{"formula": "K3PuSe4", "sg": "P2/c", "xc": "r²SCAN+rVV10", "average volume per atom [Å^3/atom]": 31.6}
{"formula": "amorphous Si-N-O (40 at.% N and 20 at.% O, balance Si)", "case": "P_Si", "xc": "HSE06", "remark": "this method failed its lab check in oxides; a learned potential made the glass", "standard deviation of the (+1/0) charge transition level above the VBM across sites [eV]": 0.65, "standard deviation of the (0/-1) charge transition level above the VBM across sites [eV]": 0.65, "standard deviation of the (+1/-1) charge transition level above the VBM across sites [eV]": 0.48}
{"formula": "magnesium indium vanadium oxide (MgIn2VO6)", "sg": "P1, #1", "xc": "r²SCAN+U", "elastic stiffness C11 [GPa]": 309, "elastic stiffness C12 [GPa]": 144, "elastic stiffness C13 [GPa]": 95.0, "elastic stiffness C22 [GPa]": 274, "elastic stiffness C23 [GPa]": 89.4, "elastic stiffness C33 [GPa]": 220}
{"formula": "C6H4CuN4O2", "sg": "P212121, #19", "xc": "r²SCAN+rVV10", "VB effective density of states at room temperature [cm^-3]": 6.2e+20, "splitting between the top valence band and the next same-spin band [eV]": 0.00, "magnitude of the VBM offset between spin channels [eV]": 0.21}
{"formula": "Zr2NbIr9", "sg": "P4/mmm", "xc": "r2SCAN", "Nb quadrupolar coupling magnitude [MHz]": 5.92, "highest zero-field quadrupole resonance frequency of the Nb nuclei [MHz]": 0.987}
{"formula": "IrPdZnAl intermetallic", "sg": "P4mm, #99", "xc": "r2SCAN", "remark": "metallic, and in good metals electrons carry most of the heat", "K/G": 2.38, "longitudinal sound velocity [km s⁻¹]": 5.13, "shear-wave speed c_s [km s⁻¹]": 2.66, "Debye velocity [km s⁻¹]": 2.98, "θ_D [K]": 371, "minimum lattice thermal conductivity κ_min [W/m·K]": 1.0}
{"formula": "zirconium molybdenum germanide (ZrMoGe)", "sg": "Pnma, #62", "xc": "r2SCAN", "average interband contribution to Im(ε) in the 800–2500 nm range": 36}
{"formula": "HfAs2O7", "sg": "P21/c, #14", "case": "F_O, 4e position (0.46, 0.07, 0.36), grown under conditions most conducive to this defect", "xc": "r²SCAN with HSE06 band edges", "defect formation energy at mid-gap [eV]": 1.15}